Ca3Fe3SbSi2O14 [P321] was studied in r²SCAN+U, where its ρ_calc equals 3.94 g cm⁻³.